First-principles data

Calculations on Cs2ZrSe3 [Cmcm] with r2SCAN+rVV10 yield a cell volume V of 883.4 Å³ and a number of formula units Z of 4. Calculations on tetragonal Zn3Be2S4Se [I-4m2] with GGA-PBEsol yield a unit cell volume (20 atoms) of 354.2 Å³ and a volume per atom of 17.71 Å³. With r²SCAN, we obtain for Cs8Hg7RuH8F48 [P1] a unit cell volume (Z = 1) of 1189 Å³. With r2SCAN+rVV10, we obtain for orthorhombic Ni5Al3 [Cmmm] a volume of the unit cell (Z = 2) of 180.1 Å³. With rVV10, we obtain for Th3P4-type La3Te4 a volume of the conventional unit cell (Z = 4) of 939.1 Å³. Calculations on Y2CrMnO6 [P21/c] with GGA-PBEsol (remark: not the ground state) yield a unit cell volume (Z = 2) of 217.2 Å³. With LAK, we obtain for rhombohedral Au3AgPb4 [R3m] a conventional cell volume (hexagonal axes, 24 atoms) of 669.3 Å³. With r2SCAN+rVV10, we obtain for orthorhombic BaCd2F6 [Immm] a unit cell volume of 267.9 Å³ and a number of formula units Z of 2. Calculations on trigonal TaNbWC3 [P3m1] with GGA-PBE yield a unit cell volume of 65.70 Å³, a number of formula units Z of 1 and a volume per atom of 10.95 Å³. With GGA-PBEsol, we obtain for tetragonal Sr2ZrRuO6 [I4/m] a unit cell volume of 255.3 Å³ and a number of atoms in the cell of 20. Calculations on anhydrite-type NaO4Cl with SevenNet-0 (machine-learned potential) yield a unit-cell volume (24 atoms) of 340.9 Å³ and a volume per atom of 14.20 Å³. Calculations on rhombohedral CaMgSe2 [R-3m] with PBEsol+D3(BJ) yield a cell volume (hexagonal axes) of 261.5 Å³, a number of formula units Z of 3 and a volume per atom of 21.79 Å³.